orthorhombic perovskite magnesium titanate | HSE06 | unit cell volume: 195.3 Å³ | number of atoms in the cell: 20
orthorhombic Sr3Pd2Sn9 (space group Immm) | r2SCAN | volume of the unit cell: 759.6 Å³ | number of atoms in the cell: 28
monoclinic Mg10GdY (space group C2/m) | PBEsol | conventional cell volume (Z = 2): 579.3 Å³
monoclinic Cu(NO3)2 (copper(II) nitrate) (space group P21/c) | r2SCAN | conventional cell volume: 250.0 Å³ | number of formula units Z: 2
orthorhombic Sc3UN4 (space group Cmmm) | r2SCAN | cell volume: 196.6 Å³ | number of atoms in the cell: 16 | volume per atom: 12.29 Å³
orthorhombic HAlO2 (space group Pmn21) | r²SCAN+rVV10 | volume of the conventional unit cell (8 atoms): 55.69 Å³
monoclinic Ca3TbAlTi3O12 (space group Pc) | B3LYP | cell volume (Z = 2): 444.8 Å³ | volume per atom: 11.12 Å³
tetragonal MgSO4 (magnesium sulfate) (space group I-4) | HSE06 | unit cell volume (12 atoms): 210.8 Å³
tetragonal Sc5AgGa2 (space group I4/mcm) | r2SCAN | cell volume V (Z = 4): 679.0 Å³
CaLuCo2C2 (space group P-4m2) | r2SCAN | unit-cell volume (6 atoms): 91.14 Å³ | volume per atom: 15.19 Å³
BaZn2Al (space group R3m) | r2SCAN | cell volume (hexagonal axes): 302.9 Å³ | number of formula units Z: 3
trigonal Hf2PtS5Se (space group P3m1) | r²SCAN+D3(BJ) | unit-cell volume: 193.6 Å³ | number of formula units Z: 1
L12 ErPt3 | r²SCAN+rVV10 | volume of the unit cell (4 atoms): 66.32 Å³
monoclinic UB2O6 (uranyl metaborate) (space group C2/c) | MACE-MPA-0+D3(BJ) (machine-learned potential) | unit-cell volume (36 atoms): 475.8 Å³
Ac3Al2Sn2 (space group Immm) | r²SCAN+rVV10 | cell volume V (14 atoms): 442.8 Å³
Y4CON2 (space group R-3m) | PBEsol | volume of the unit cell (hexagonal axes): 703.7 Å³ | number of atoms in the cell: 48
rhombohedral Rh3Zn3Sb (space group R-3m) | r2SCAN | cell volume V (hexagonal axes, Z = 3): 330.1 Å³
cubic CaSn3 (space group Pm-3m) | r2SCAN | conventional cell volume (4 atoms): 106.5 Å³
Hf3NiGe3 (space group C2/m) | r2SCAN | cell volume V (Z = 4): 471.8 Å³
Ti2IrRuSi4 (space group Pm) | PET-OMat-S (machine-learned potential) | cell volume (Z = 1): 113.5 Å³
SrPtAl2Si (space group I4mm) | PBEsol | cell volume: 193.1 Å³ | number of atoms in the cell: 10
orthorhombic Sr2Tl2NP (space group Pmmm) | PBE | volume of the conventional unit cell (6 atoms): 176.3 Å³
cubic K3HTe (space group Pm-3m) | vdW-DF3-opt2 | cell volume (5 atoms): 146.9 Å³
cubic Cs2PdH6 (space group Fm-3m) | WC | cell volume (36 atoms): 700.4 Å³ | volume per atom: 19.46 Å³